Computed values

orthorhombic MgZn2S3 [Imm2], magnesium-on-zinc antisite, defect formation energy minimized over growth conditions / r2SCAN with HSE06 band edges / ΔEf(q = +2) with the Fermi energy at the VBM: 0.95 eV / ΔEf(q = 0) with the Fermi energy at the VBM: 0.08 eV / ΔEf(q = -2) with the Fermi energy at the VBM: 8.39 eV
orthorhombic nickel disulphide [Pnnm], (100) surface, slab thickness = 13.6 Å / DFT (r2SCAN) / surface formation energy: 0.6 J m-2
rhombohedral Al3B4N4P3 [R3m] / rev-vdW-DF2 / near-Fermi-level density of states (DOS, window half-width ≈ 0.4 eV): 0.092 states/eV per atom
monoclinic LaRhAu2 [C2/c] / DFT (r2SCAN) / V/N: 21 A^3/atom